Computed values

Calculations on Al1 Co5 Ta2 (C222, #21) with r2SCAN yield a lowest ω_opt(Γ) (< 0 if imaginary) of 97.21 cm-1.

Calculations on ordered Ga₀.₇₅Al₀.₂₅N (I-42m, #121) (uniaxially strained by -4.5% along [001], zero transverse strain) with r2SCAN yield a lowest ω_opt(Γ) (< 0 if imaginary) of 212.5 cm-1.